DFT results

With r2SCAN+U, we obtain for orthorhombic MgNiPdO4 [Imma] (T = 600 K) a cubic forces at classical thermal displacements percent of harmonic of 22, a four phonon percent of heat carrying phonons scattering of 7 and a tunnelling percent of conductivity of 3.